Simulation summary

cubic ordered K0.75Li0.25F (Pm-3m) was studied in DFT (LDA) (remark: doubtful: the cell and its end members may not have kept one structure), where its excess enthalpy over a mechanical mixture of Fm-3m LiF and Fm-3m KF equals 173.7 meV/atom.